Simulation summary

We ran r²SCAN on CaAlAsO (P63mc) and found that its formation energy is -2.1 eV per atom.
We ran r²SCAN on MgNi5Al4 (P4/mmm) and found that its nearest neighbours (Ni–Al) is 2.43 Å and its nearest neighbours (Mg–Ni) is 2.67 Å.
When Cs2LiLaF6 (Fm-3m) is calculated with r²SCAN, the electron density of states mass is 46 m_e, the effective density of conduction states at 300 K is 7.8e+21 per cm³, the distance to the next conduction band is 0.20 eV, the hole mass is 7.6 m_e, the hole density of states mass is 23 m_e and the effective density of valence states at 300 K is 2.7e+21 per cm³.
We ran PET-OMAD-S+D3(BJ) (machine-learned potential) on the point defect In_Al (next to 4 As) in GaAl3P2As2 (P-4m2) (sublattice concentration 1/12) and found that its substitution energy is 0.6 eV.
When electrons in BaSr2Sc2O6 (I4/mmm) is calculated with HSE06+SOC, the Seebeck coefficient at 900 K (doping 1e+18 per cm³) is -635 μV/K, the Seebeck coefficient at 900 K (doping 1e+19 per cm³) is -436 μV/K, the Seebeck coefficient at 900 K (doping 1e+20 per cm³) is -238 μV/K and the Seebeck coefficient at 900 K (doping 1e+21 per cm³) is -60 μV/K.
We ran r2SCAN+rVV10 shifted to the HSE06 gap on Cs3Pb2I2Br5 (I4/mmm) and found that its calculated onset above band gap is 0.01 eV, its onset of direct absorption at 10 per μm is 3.21 eV, its direct absorption at 589 nm is 0.00 per μm and its efficiency of an ideal solar cell 0.5 μm thick by direct absorption is 11.8 %.
We ran r2SCAN+rVV10 on Cs2RbGaBr4 (Imma) and found that its formation energy is -1.6 eV per atom.
We ran r²SCAN on Y substituting for Ta in wolframite-type GaTaO4 (P2/c) (1 in 4) (remark: doubtful) and found that its substitution energy is 4.3 eV.
When HfMn2Pd9 (P4/mmm) is calculated with r²SCAN, the bulk modulus is 169 GPa.
When CdZn5SSe5 (P3m1) (uniaxial strain ε = -2.4% along [11-20]) is calculated with HSE06, the volume is 23 Å³ per atom.
We ran SevenNet-0 (machine-learned potential) on Fe7Pd (Im-3m) and found that its formation energy is 0.0 eV per atom.
When CoV5O12 (P1) is calculated with r2SCAN+U, the elastic constant (C24) is 5.7 GPa, the elastic constant (C25) is -6.5 GPa, the elastic constant (C26) is 9.9 GPa, the elastic constant (C34) is 6.5 GPa, the elastic constant (C35) is 10.4 GPa and the elastic constant (C36) is -4.7 GPa.
We ran r²SCAN on La8Ti (I4/mmm) and found that its states at the Fermi level per eV per atom of its element (La 5d) is 1.03, its states at the Fermi level per eV per atom of its element (La 4f) is 0.12 and its states at the Fermi level per eV per atom of its element (Ti 3d) is 1.01.
When Zn2InAlS5 (P31m) is calculated with optB86b-vdW, the volume is 20 Å³ per atom.
When Yb2O2(CO3) (Cmcm) is calculated with r²SCAN, the energy above hull is 0.0 meV/atom, the cohesive energy is 6.01 eV/atom, the density is 7.83 g/cm³ and the formation energy with spin-orbit coupling is -2.802 eV/atom.
When Sc3GeN2 (C2/m) is calculated with r²SCAN, the density is 4.29 g/cm³, the energy above competing phases is 273 meV/atom, the cohesive energy is 5.74 eV/atom and the states at Fermi level is 0.31 per eV per atom.
We ran r2SCAN+U on CuFe(PO4)2 (R3) and found that its elastic constant (C15) is 0.6 GPa.
We ran GGA-PBEsol on In4BNP4 (R3m) (at the lattice parameters of Ga4BNP4) and found that its lowest optical phonon at the zone centre (negative if imaginary) is -59.26 cm⁻¹.
When Ca2NbN3 (C2/c) is calculated with HSE06, the calculated band gap is 2.0 eV.
We ran r²SCAN on Hf4Co3Ni (R-3m) and found that its states at Fermi level with spin-orbit coupling is 0.56 per eV per atom and its cohesive energy with spin-orbit coupling is 5.71 eV/atom.
We ran BEEF-vdW on Ni2ZrAl (Fm-3m) and found that its net magnetic moment is 0.0 μB per atom.
We ran PBE0 on the (Mg_Zr–Al_Zr) defect complex in monoclinic ZrO2 (P21/c) (remark: the host may rearrange around Al_Zr–Mg_Zr(+1); the host may rearrange around Al_Zr–Mg_Zr(0)) and found that its transition level above valence band (+1/0) is 0.92 eV.
We ran r2SCAN+U+rVV10 on Bi3Mn4O12(NO3) (P312) and found that its distance to the next valence band of its spin is 0.44 eV.
We ran r2SCAN+rVV10 on Se2S (P21) (temp. 300 K) and found that its lattice thermal conductivity is 1.5 W/(m K), its isotopically pure lattice thermal conductivity is 1.5 W/(m K), its lattice thermal conductivity in 100 nm grains is 1.3 W/(m K), its lattice thermal diffusivity is 1.0 mm²/s, its isochoric heat capacity is 1.44 MJ/(m³ K) and its heat capacity weighted anharmonic linewidth percent of frequency is 3.3.
We ran r2SCAN+rVV10 on silicon zirconium oxynitride glass (Si0.78Zr0.22O1.43N0.38) (remark: a learned potential made the glass) and found that its harmonic heat capacity (100 K) is 0.210 J/(g K), its harmonic heat capacity (150 K) is 0.339 J/(g K), its harmonic heat capacity (200 K) is 0.449 J/(g K), its harmonic heat capacity (250 K) is 0.540 J/(g K), its harmonic heat capacity (300 K) is 0.615 J/(g K) and its harmonic heat capacity (400 K) is 0.728 J/(g K).
We ran r2SCAN+rVV10 shifted to the HSE06 gap on LiZnBr3 (P21/m) and found that its onset of direct absorption at 1 per μm is 4.81 eV, its calculated onset above band gap is 0.07 eV, its onset of direct absorption at 10 per μm is 5.48 eV, its direct absorption at 589 nm is 0.00 per μm and its efficiency of an ideal solar cell 0.5 μm thick by direct absorption is 0.0 %.
We ran r2SCAN+rVV10 on I41md NbAs(001) on I4/mmm NbGa3(001) and found that its shortest distance across is 2.60 Å and its contact potential is -0.106 eV.
When ScZrAgGa (F-43m) is calculated with r²SCAN, the shear modulus is 24 GPa and the Young's modulus is 67 GPa.
We ran r2SCAN+rVV10 on Ni2Ir2S5 (P-1) and found that its density is 8.03 g/cm³, its energy above competing phases is 23 meV/atom and its cohesive energy is 4.98 eV/atom.
When ordered Sn1.5Si1.5Pb (P3m1) is calculated with AM05, the formation energy is 0.3 eV per atom.
When HfRuSn (Pnma) is calculated with r²SCAN, the permittivity at 633 nm (ε1) is 7.7 and the permittivity at 633 nm (ε2) is 22.
When Hf2ZrO (Cc) ((001) in-plane biaxial strain of +0.5%) is calculated with r²SCAN, the volume is 18 Å³ per atom.